Computed values

VNi2 in Cmcm, no. 63
functional: r²SCAN
G: 90.1 GPa
elastic modulus (E): 238 GPa
Poisson's ratio σ: 0.32
calculated density: 8.29 g cm⁻³
bulk modulus under hydrostatic loading: 223 GPa
A^U: 1.2

Y3Ga9Al2 in Immm, no. 71
functional: r²SCAN
elastic stiffness C44: 44.6 GPa
elastic stiffness C55: 51.3 GPa
elastic stiffness C66: 49.6 GPa

CsAcMnSe3 in Cmcm
functional: r²SCAN+rVV10
number of electrons in occupied 5p states per Cs atom: 6.0
occupied Cs 5p band centre relative to the VBM: -7.90 eV
number of electrons in occupied 3d states per Mn atom: 5.4
occupied Mn 3d band centre relative to the VBM: -2.53 eV
number of electrons in occupied 6d states per Ac atom: 1.9
number of electrons in occupied 5f states per Ac atom: 0.5

Sr2CaMgSe4 in P2/m, no. 10, CB electrons
functional: r²SCAN+SOC
max. power factor/τ (T = 300 K): 8.9 ×10¹⁰ W/(m K² s)
max. power factor/τ (T = 600 K): 27 ×10¹⁰ W/(m K² s)
max. power factor/τ (T = 900 K): 52 ×10¹⁰ W/(m K² s)

SrAg2TiF8 in P2/m, no. 10
functional: r²SCAN
E above hull: 64 meV atom⁻¹
E_coh: 4.55 eV atom⁻¹
calculated density: 4.68 g cm⁻³

Zr3TiO8 in I-42m, no. 121, interstitial titanium
functional: r²SCAN with HSE06 band edges
remark: further charges may be stable
no-phonon line energy for hole trapping by the defect in charge state +3: 3.28 eV
reorganization energy for hole capture by the q = +3 defect: 1.43 eV
mean phonon energy Eph for capture of a hole by the +3 charge state: 66 meV
ΔEb (classical, nonradiative hole capture, q = +3): 0.60 eV
PL peak position for radiative hole capture by the +3 charge state: 1.86 eV
emission bandwidth at 300 K for hole capture by a center of charge +3: 0.78 eV

NdMnSbO in P4/nmm, no. 129, evaluated at temperature T = 600 K
functional: r²SCAN
median group velocity vg of the heat carriers in the most thermally resistive direction: 1.6 km s⁻¹
median lifetime of heat-carrying phonons along the direction of lowest thermal conductivity: 19 ps

Cu2ZnSnTe3Se in Cm, no. 8
functional: HSE06+SOC
intrinsic Seebeck coefficient at 300 K with DOS scattering: -355 μV K⁻¹
intrinsic Seebeck coefficient at 600 K with DOS scattering: -229 μV K⁻¹
intrinsic Seebeck coefficient at 900 K with DOS scattering: -171 μV K⁻¹